DFT results

SevenNet-0+D3(BJ) (machine-learned potential) gives Sb2Te3 (R-3m) a volume of the conventional unit cell (hexagonal axes, Z = 3) of 470.2 Å³.

PET-OMat-S (machine-learned potential) gives FeSi2Ti2 (P4/mbm) a volume of the conventional unit cell of 139.7 Å³ and a number of atoms in the cell of 10.

DFT (r2SCAN) predicts that Ca3Ge2N2 (P2_1/m) has a volume of the conventional unit cell (14 atoms) of 265.9 Å³.

DFT (r2SCAN) predicts that Ag6Al2In (C2/c) has a volume of the conventional unit cell of 627.8 Å³, a number of atoms in the cell of 36 and a volume per atom of 17.44 Å³.

DFT-PBEsol gives Fe2Ni3Pd4 (C2/m) a volume of the conventional unit cell (18 atoms) of 227.5 Å³.

DFT (r2SCAN) gives Mg8SiTe (P4mm) a volume of the conventional unit cell (10 atoms) of 223.5 Å³ and a volume per atom of 22.35 Å³.

DFT-PBEsol predicts that ordered NaCdP0.5Sb0.5 (R3m) has a volume of the conventional unit cell (hexagonal axes) of 437.7 Å³ and a number of atoms in the cell of 18.

DFT-PBE gives Sn3N4 (I-43d) a volume of the conventional unit cell of 428.3 Å³ and a number of formula units Z of 4.

PET-OMat-S (machine-learned potential) gives V2PdLi (P4/mmm) a volume of the conventional unit cell (4 atoms) of 53.71 Å³ and a volume per atom of 13.43 Å³.

r²SCAN+rVV10 gives NiSbSi2 (C2/m) a volume of the conventional unit cell (Z = 40) of 2829 Å³.

r²SCAN+rVV10 gives As4CaHgSn2 (I-4) a volume of the conventional unit cell (16 atoms) of 476.8 Å³.

r²SCAN+rVV10 gives Lu6IrBr10 (P-1) a volume of the conventional unit cell of 499.1 Å³ and a number of atoms in the cell of 17.

hybrid DFT (HSE06) gives O7Ta2Th (C2/m) a volume of the conventional unit cell of 497.6 Å³ and a number of atoms in the cell of 40.

DFT-PBE predicts that ClCsFe2O3 (R3m) has a volume of the conventional unit cell (hexagonal axes, 21 atoms) of 536.8 Å³.

r²SCAN+SOC gives ordered Cs1.5Rb0.5AuAs (Pm) a volume of the conventional unit cell (8 atoms) of 288.8 Å³.

r²SCAN+SOC gives CGaW2 (Cm) a volume of the conventional unit cell (8 atoms) of 103.8 Å³.